Simulation summary

Q: What does r²SCAN + SOC give for LaMnNi4 (space group #187)?
A: The spin magnetisation is 0.65 T.